Calculated properties

Task: estimate the r2SCAN shifted to the HSE06 gap result for CaRh2TeO6 (space group R3).
Answer: calculated onset above band gap 0.55 eV, onset of direct absorption at 10 per μm 2.68 eV, direct absorption at 589 nm 0.00 per μm and efficiency of an ideal solar cell 0.5 μm thick by direct absorption 9.2 %

Q: What does r2SCAN shifted to the HSE06 gap give for Ce₄H₄N₅Th (space group #82)?
A: The calculated onset above band gap is 0.14 eV, the onset of direct absorption at 10 per μm is 0.52 eV, the direct absorption at 589 nm is 4.2 per μm and the efficiency of an ideal solar cell 0.5 μm thick by direct absorption is 3.9 %.

Q: What does r2SCAN+rVV10 shifted to the HSE06 gap give for Ag₂GdTbTe₄ (space group #35) (remark: 4f levels left out)?
A: The calculated onset above band gap is 0.47 eV, the onset of direct absorption at 10 per μm is 2.38 eV, the direct absorption at 589 nm is 3.4 per μm and the efficiency of an ideal solar cell 0.5 μm thick by direct absorption is 19.2 %.

Q: What does r2SCAN+rVV10 shifted to the HSE06 gap give for RbMnTiSe3 (space group P21/m)?
A: The calculated onset above band gap is 0.20 eV, the onset of direct absorption at 10 per μm is 2.20 eV, the direct absorption at 589 nm is 3.5 per μm and the efficiency of an ideal solar cell 0.5 μm thick by direct absorption is 24.8 %.

Q: What does r2SCAN+rVV10 shifted to the HSE06 gap give for Ba₃PoSe₂ (space group #164)?
A: The calculated onset above band gap is 0.40 eV, the onset of direct absorption at 10 per μm is 2.96 eV, the direct absorption at 589 nm is 0.00 per μm and the efficiency of an ideal solar cell 0.5 μm thick by direct absorption is 10.3 %.

Task: estimate the r2SCAN shifted to the HSE06 gap result for kesterite-type copper zinc silicon selenide.
Answer: calculated onset above band gap 0.08 eV, onset of direct absorption at 10 per μm 2.86 eV, direct absorption at 589 nm 2.4 per μm and efficiency of an ideal solar cell 0.5 μm thick by direct absorption 21.7 %

Task: estimate the r2SCAN+rVV10 shifted to the HSE06 gap result for Rb2SnBr2Cl2 (space group I4/mmm).
Answer: calculated onset above band gap 0.00 eV, direct absorption at 589 nm 10 per μm and efficiency of an ideal solar cell 0.5 μm thick by direct absorption 24.7 %

Task: estimate the r2SCAN shifted to the HSE06 gap result for BiLi₄O₆Rh (space group #5).
Answer: calculated onset above band gap 0.27 eV, onset of direct absorption at 10 per μm 2.71 eV, direct absorption at 589 nm 0.00 per μm and efficiency of an ideal solar cell 0.5 μm thick by direct absorption 10.8 %

Q: What does r2SCAN+rVV10 shifted to the HSE06 gap give for Sr3SbAs2 (space group P-62m)?
A: The calculated onset above band gap is 1.41 eV, the onset of direct absorption at 10 per μm is 1.90 eV and the efficiency of an ideal solar cell 0.5 μm thick by direct absorption is 2.6 %.

Q: What does r2SCAN shifted to the HSE06 gap give for BiCaO₃ (space group #15)?
A: The calculated onset above band gap is 0.40 eV, the onset of direct absorption at 10 per μm is 2.32 eV, the direct absorption at 589 nm is 0.034 per μm and the efficiency of an ideal solar cell 0.5 μm thick by direct absorption is 14.2 %.

Q: What does r2SCAN+rVV10 shifted to the HSE06 gap give for Cs6GaSb3 (space group P21/m)?
A: The calculated onset above band gap is 0.27 eV, the onset of direct absorption at 10 per μm is 1.73 eV, the direct absorption at 589 nm is 17 per μm and the efficiency of an ideal solar cell 0.5 μm thick by direct absorption is 26.2 %.

Q: What does r2SCAN shifted to the HSE06 gap give for stannite-type CFTSe?
A: The calculated onset above band gap is 0.04 eV, the onset of direct absorption at 10 per μm is 1.48 eV, the direct absorption at 589 nm is 42 per μm and the efficiency of an ideal solar cell 0.5 μm thick by direct absorption is 30.8 %.